Computed values

Crystal & Symmetry & System & Method & Remark & ΔE$_{sub}$ [eV] \\
\hline
orthorhombic cadmium diphosphide & - & B-on-P substitution ($\mathrm{B_{P}}$) (site 2 of 2), site fraction 1/16 & hybrid DFT (HSE06) & - & 2.1 \\
Ta$_{3}$Sn & Pm$\bar{3}$n, no. 223 & Zn-on-Ta substitution ($\mathrm{Zn_{Ta}}$), site fraction 1/24 & DFT (PBEsol) & - & 0.6 \\
La$_{3}$HfSb$_{5}$ & P6$_{3}$/mcm, no. 193 & Y-on-La substitution ($\mathrm{Y_{La}}$), site fraction 1/12 & DFT (r2SCAN) & - & 0.7 \\
Sn$_{7}$Si$_{9}$ & Cm, no. 8 & As-on-Si substitution ($\mathrm{As_{Si}}$) (site 3 of 9), site fraction 1/27 & DFT (r2SCAN) & doubtful: it includes the strain energy of another functional's geometry & 0.2 \\
β-bismuth niobate & - & Fe-on-Bi substitution ($\mathrm{Fe_{Bi}}$) (7-fold site), site fraction 1/4 & DFT (PBEsol) & - & 1.6 \\
BaAl & R$\bar{3}$m, no. 166 & Si-on-Al substitution ($\mathrm{Si_{Al}}$), site fraction 1/14 & DFT (r2SCAN) & - & -0.5 \\
Sc3Ir2Ni & P-3m1 & Co substituting for Ir (site 2 of 3), 1 in 12 & DFT (r2SCAN) & - & 1.7 \\
Ba$_{2}$ZrTiO$_{6}$ & Fm$\bar{3}$m, no. 225 & Sb-on-Ti substitution ($\mathrm{Sb_{Ti}}$), site fraction 1/4 & r2SCAN+rVV10 & - & 6.4 \\